Calculated properties

Q: What does DFT (r2SCAN) give for HfYB4 (space group P6/mmm, no. 191)?
A: The permittivity at 633 nm (ε1) is 10 and the permittivity at 633 nm (ε2) is 8.9.

Task: estimate the DFT (r2SCAN) result for FeNiCo (space group Imm2, no. 44).
Answer: lowest optical phonon at the zone centre (negative if imaginary) 112.6 cm⁻¹

Q: What does DFT (r2SCAN) give for PuTh2Ca3N6 (space group C2/m, no. 12)?
A: The energy above hull is 21 meV/atom, the cohesive energy is 5.73 eV/atom, the density is 7.76 g/cm³ and the formation energy with spin-orbit coupling is -1.569 eV/atom.

Task: estimate the r2SCAN+rVV10 result for LaTlSe2 (space group R-3m, no. 166).
Answer: distance to the next valence band 0.97 eV

Task: estimate the DFT (r2SCAN) result for Pd6SrSiAs3 (space group P-6m2, no. 187).
Answer: field gradient Vzz (Sr) -2.37 ×10²¹ V/m², field gradient's asymmetry (Sr) 0.00, quadrupole coupling size (Sr) 17.5 MHz, highest NQR line (Sr) 2.91 MHz, field gradient Vzz (Si) -0.76 ×10²¹ V/m² and field gradient's asymmetry (Si) 0.00

Experiment gives NbAl3 (phase not stated) a band gap of 0 eV (metallic, no gap).
Q: What does revTPSS give for D022 NbAl3 (space group I4/mmm)?
A: The calculated band gap is 0.0 eV.

Task: estimate the DFT (r2SCAN) result for V3PtBe8 (space group P3m1).
Answer: states at Fermi level with spin-orbit coupling 0.34 per eV per atom and cohesive energy with spin-orbit coupling 4.51 eV/atom

Q: What does HSE06, on the structure from r2SCAN+U give for CoTiTa2O8 (space group C2/m)?
A: The electronic permittivity is 5.18.

Task: estimate the r2SCAN+rVV10 result for TaN(10-10) [P-62m]/Bi2Te3(0001) [R-3m].
Answer: shortest distance across 2.71 Å

Q: What does DFT (r2SCAN) give for MnFe5Ge3 (space group P-31m)?
A: The mean Bader charge (Mn) is 0.49 e, the mean Bader charge (Fe) is 0.15 e and the mean Bader charge (Ge) is -0.41 e.

Task: estimate the DFT (r2SCAN) result for BaIr2GaAs (space group I4mm).
Answer: quadrupole coupling size (Ga) 23.8 MHz, highest NQR line (Ga) 11.9 MHz, field gradient Vzz (As) -0.65 ×10²¹ V/m², field gradient's asymmetry (As) 0.00, quadrupole coupling size (As) 4.91 MHz and highest NQR line (As) 2.45 MHz

Q: What does DFT (r2SCAN) give for Ca2PdCu3Ge4 (space group P-4m2)?
A: The electrons per atom (filled shells, Pd 4d) is 9.3, the band centre from the Fermi level (filled shells, Pd 4d) is -3.67 eV, the electrons per atom (filled shells, Cu 3d) is 9.7, the band centre from the Fermi level (filled shells, Cu 3d) is -3.52 eV, the electrons per atom (filled shells, Ge 4s) is 1.6 and the band centre from the Fermi level (filled shells, Ge 4s) is -8.66 eV.

Task: estimate the DFT (r2SCAN) result for CsYSe2O8 (space group P-3, no. 147).
Answer: energy above hull 0.0 meV/atom, cohesive energy 4.42 eV/atom and density 3.66 g/cm³

Q: What does r2SCAN with spin–orbit coupling give for holes in BaHgS2 (space group Pmc21)?
A: The Seebeck coefficient at 300 K (doping 1e+18 per cm³) is 608 μV/K, the Seebeck coefficient at 300 K (doping 1e+19 per cm³) is 411 μV/K, the Seebeck coefficient at 300 K (doping 1e+20 per cm³) is 226 μV/K and the Seebeck coefficient at 300 K (doping 1e+21 per cm³) is 67 μV/K.

Q: What does DFT (r2SCAN) give for Hf7CeO16 (space group P-1, no. 2)?
A: The bulk modulus is 207 GPa.

Task: estimate the DFT (r2SCAN) result for Sc4MnGe8 (space group Pmm2).
Answer: volume 18 Å³ per atom

Task: estimate the HSE06+BSE result for AuCsO (space group Cmcm, no. 63).
Answer: binding energy of the lowest direct exciton 0.988 eV

Q: What does r2SCAN+rVV10 give for PaIn2Br4Cl2 (space group C2/m, no. 12)?
A: The magnetisation is 0.039 T.

Q: What does DFT (r2SCAN) give for silver hexacyanocobaltate (Ag3Co(CN)6) (space group P-31m, no. 162)?
A: The highest polar longitudinal frequency is 2237 cm-1.

Task: estimate the r2SCAN+U+rVV10 result for NiCu2CsBr8 (space group C2/m, no. 12).
Answer: volume 31 Å³ per atom

Task: estimate the DFT (r2SCAN) result for CuTi2HfN (space group P4/mmm, no. 123).
Answer: elastic constant (C11) 330 GPa, elastic constant (C12) 113 GPa, elastic constant (C44) 81.7 GPa and elastic constant (C66) 78.8 GPa

Q: What does r2SCAN+U give for V2LiO4 (space group R-3m, no. 166)?
A: The colour CIELAB (L*) is 33, the colour CIELAB (a*) is -4, the colour CIELAB (b*) is -17 and the colour CIELAB (C*) is 18.

Task: estimate the r2SCAN+rVV10 result for Ga2Ni3Sb4 (space group P-3m1, no. 164).
Answer: density 7.52 g/cm³, energy above competing phases 178 meV/atom, cohesive energy 3.65 eV/atom and states at Fermi level 0.53 per eV per atom

Task: estimate the r2SCAN+rVV10 result for Mg2SiTe4 (space group Pnma, no. 62).
Answer: energy above hull 10 meV/atom, cohesive energy 3.26 eV/atom, density 4.69 g/cm³ and formation energy with spin-orbit coupling -0.612 eV/atom

Q: What does HSE06 with spin–orbit coupling give for conduction electrons in bismuth tantalate (BiTaO4) (space group Pnc2, no. 30)?
A: The Seebeck coefficient at 600 K (doping 1e+18 per cm³) is -728 μV/K, the Seebeck coefficient at 600 K (doping 1e+19 per cm³) is -529 μV/K, the Seebeck coefficient at 600 K (doping 1e+20 per cm³) is -332 μV/K and the Seebeck coefficient at 600 K (doping 1e+21 per cm³) is -145 μV/K.

Q: What does rev-vdW-DF2 give for AgPd (space group P-6m2, no. 187)?
A: The density of states within about 0.4 eV of the Fermi level is 0.500 states/eV per atom.

Q: What does DFT (r2SCAN) give for Sc4AsTe3 (10-10) (space group P6_3/mmc, no. 194)?
A: The adsorption energy of whole H2 in r2SCAN is -0.21 eV.

Q: What does DFT (r2SCAN) give for BaSrCe2O6 (space group Pmc21)?
A: The shear modulus is 53 GPa and the Young's modulus is 138 GPa.

Task: estimate the SCAN+rVV10 result for the (110) surface of ZrAg5 (space group C2/m) (11.0 Å film) (remark: doubtful: it includes the strain energy of another functional's geometry).
Answer: surface energy 1.6 J/m²

Q: What does hybrid DFT (HSE06) give for Cs2PbCdO4 (space group I-4)?
A: The calculated band gap is 2.3 eV.

Q: What does DFT (r2SCAN) give for Ca8Si11 (space group Imm2)?
A: The interband ε2 (0.5 eV) is 31, the interband ε2 (0.75 eV) is 23, the interband ε2 (1 eV) is 15, the interband ε2 (1.25 eV) is 14, the interband ε2 (1.5 eV) is 11 and the interband ε2 (2 eV) is 11.

Task: estimate the DFT (r2SCAN) result for ordered Hf0.5Ti0.5Ga (space group P4/mmm, no. 123).
Answer: mean Bader charge (Hf) 0.95 e, mean Bader charge (Ti) 0.95 e and mean Bader charge (Ga) -0.95 e